Within r2SCAN meta-GGA, a neutral missing yttrium atom in tetragonal yttrium pyrogermanate (yttrium chemical potential at its upper limit) is found to have a ΔE_f without atomic relaxation of 17.01 eV and a change in net magnetic moment of 1 μB.
Within r2SCAN meta-GGA, a neutral missing oxygen atom in rutile germanium oxide (oxygen chemical potential at its upper limit) is found to have a ΔE_f without atomic relaxation of 5.28 eV and a change in net magnetic moment of 0.0 μB.
A neutral missing strontium atom in O₈Sr₆Ta [Fm-3m] (strontium chemical potential at its upper limit) was studied in r2SCAN meta-GGA, where its ΔE_f without atomic relaxation equals 1.93 eV and its change in net magnetic moment equals -1.9 μB.
A neutral missing sulfur atom in MnRb₂S₂ [Ibam] (sulfur chemical potential at its upper limit) was studied in r2SCAN+rVV10, where its ΔE_f without atomic relaxation equals 4.65 eV and its change in net magnetic moment equals 0.0 μB.